Within r²SCAN+rVV10, TlTbSe2 (R-3m) is found to have a mean Tl on-site force constant of 26 N/m, a mean Tb on-site force constant of 116 N/m and a mean Se on-site force constant of 84 N/m.
Li3FeV4O12 (C2) was studied in r²SCAN+U, where its lowest optical phonon frequency equals 23 cm⁻¹.
Within r²SCAN, La2YInC (P4/mmm) is found to have a bulk resistivity times mean free path along the axis where the product is largest of 74.6 ×10⁻¹⁶ Ω m².
Within r²SCAN+rVV10, BiAs3Se6 (P21/m) is found to have a shear modulus μ of 12.2 GPa, a Young's modulus E of 32.1 GPa, a Poisson's ratio ν of 0.32, a ρ_calc of 5.86 g/cm3, a bulk modulus of elasticity of 26.2 GPa and a universal anisotropy of 8.5.
Within r²SCAN, Rb2Ag2F7 (P-1) is found to have a formation energy of -1.9 eV per atom.
the (100) orthorhombic HoFeO3 surface (terminated by 2 O, with Ho beneath) was studied in r²SCAN+U, where its displacement of surface oxygen atoms away from the middle of the slab equals -0.24 Å.
Ca2MgMnSe4 (P2/m) was studied in r²SCAN, where its pressure derivative of the band gap equals -52.5 meV/GPa, its calculated band gap volume deformation potential equals 3.15 eV, its calculated volume deformation potential of the minimum direct band gap equals 3.00 eV, its relative change in magnetic moment per unit volumetric strain, (dM/M)/(dV/V) equals 0.04 and its bulk modulus of elasticity equals 59.9 GPa.
Within r²SCAN (on a learned potential's structures, which DFT didn't relax again where its forces were small, with any size correction from that potential's own relaxations), baddeleyite-type TaON is found to have a migration energy for vacancy-mediated O diffusion along the most favorable pathway of 1.04 eV.
SmZnPO (R-3m) (at a temperature of 600 K) was studied in r²SCAN, where its median mean free path of heat-carrying phonons equals 34 nm, its median group velocity of heat-carrying phonons equals 2.7 km s⁻¹ and its median τ of heat-carrying phonons equals 12 ps.
Ag2In (I4/mmm) was studied in r²SCAN, where its unscreened intraband plasma energy equals 8.34 eV, its minimum unscreened plasma energy over polarizations equals 7.87 eV, its first (lowest) plasmon energy equals 9.35 eV, its plasmonic quality factor −ε1/ε2 at 633 nm equals 1.1, its total solar absorptance of an opaque surface equals 21 % and its light transmittance τv of a 10 nm layer equals 27 %.
Y2Zn5Ga (Cmcm) was studied in r²SCAN, where its real dielectric function ε1(633 nm) equals -7.6 and its imaginary part of the dielectric constant at a wavelength of 633 nm equals 17.
Within r²SCAN+U, Ba2Nd2Co4O11 (P2/m) is found to have an elastic stiffness C44 of 93.9 GPa, an elastic stiffness C55 of 67.8 GPa, an elastic stiffness C66 of 75.9 GPa, an elastic stiffness C15 of -0.6 GPa, an elastic stiffness C25 of -0.8 GPa and an elastic stiffness C35 of -0.2 GPa.
N2H4·H2O (P3121) was studied in r²SCAN+rVV10, where its average Bader charge of O equals -1.31 e, its average Bader charge of N equals -0.80 e and its average Bader charge of H equals 0.48 e.
Within r²SCAN, a two-dimensional (2D) nanosheet of K2O (fixed Tl2O cell) (remark: without LO-TO splitting) is found to have a top zone-centre optical mode of 424 cm⁻¹.
amorphous Hf67Zr20Si13 oxide was studied in r²SCAN+rVV10 (remark: a learned potential made the glass), where its volumetric mass density equals 7.750 g/cm3, its elastic modulus equals 141.899 GPa, its mean number of nearest neighbours around a cation equals 6.140, its average distance between bonded atoms equals 2.077 Å and its formation energy per atom (E_form) equals -3.600 eV per atom.
Within r²SCAN + SOC, Sr2Bi3 (Pnna) (remark: The undoped crystal's own electrons and holes change the coefficient by 10 μV/K or more up to 10²¹ per cm³ at 300 K, up to 10²¹ at 600 K and up to 10²¹ at 900 K, and the second set's often at heavier doping and lower temperature too. Those values, of which some even have their sign reversed, hang on the overlap, and on giving electrons and holes the same relaxation time. r2SCAN can close a real gap. HSE06 gives these bands no gap) is found to have a thermopower S (undoped, a direction, 300 K) of -27 μV/K, a thermopower S (undoped, a direction, 600 K) of -43 μV/K, a thermopower S (undoped, a direction, 900 K) of -49 μV/K, an undoped thermopower at room temperature with ∇T along b of -7 μV/K, an undoped thermopower at 600 K with ∇T along b of -12 μV/K and an undoped thermopower at 900 K with ∇T along b of -16 μV/K.